Task: estimate the rVV10 result for Bi4SSeTe4 [Cm].
Answer: cell volume (20 atoms) 666.6 Å³

Q: What does SevenNet-l3i5 (machine-learned potential) give for Cd<sub>2</sub>Mg<sub>5</sub>Zn<sub>3</sub>Te<sub>10</sub> [Pm]?
A: The cell volume (20 atoms) is 668.8 Å³.

Task: estimate the PBEsol result for Ca<sub>2</sub>LaYGa<sub>4</sub>Si<sub>4</sub> [C2/m].
Answer: cell volume (Z = 2) 498.0 Å³

Task: estimate the r2SCAN result for LaNdZr<sub>2</sub>O<sub>7</sub> [Imma].
Answer: cell volume (Z = 4) 623.0 Å³ and volume per atom 14.16 Å³

Q: What does LDA give for WNbS4 [P-6m2]?
A: The cell volume is 106.2 Å³ and the number of formula units Z is 1.

Q: What does PBE give for Sb<sub>2</sub>O<sub>5</sub> [C2/c]?
A: The cell volume is 338.8 Å³ and the number of atoms in the cell is 28.

Q: What does r2SCAN+D4 give for La(OH)3 [P1]?
A: The cell volume (7 atoms) is 72.24 Å³.

Task: estimate the r2SCAN result for Cu2PtSc3O6 [P-3m1].
Answer: cell volume (12 atoms) 153.2 Å³

Q: What does r2SCAN+D3(BJ)-ATM give for RhSn<sub>4</sub> [I4<sub>1</sub>/acd]?
A: The cell volume (Z = 8) is 918.7 Å³ and the volume per atom is 22.97 Å³.

Task: estimate the HSE06 result for LiSr<sub>2</sub>AuO<sub>4</sub> [P4/mmm].
Answer: cell volume 111.6 Å³ and number of formula units Z 1

Task: estimate the r2SCAN+D3(BJ) result for HfNbCN [P2<sub>1</sub>/m].
Answer: cell volume (Z = 2) 91.40 Å³

Q: What does PET-MAD-S 1.6 (machine-learned potential) give for D022 NbPd<sub>3</sub> [I4/mmm]?
A: The cell volume (8 atoms) is 122.4 Å³ and the volume per atom is 15.30 Å³.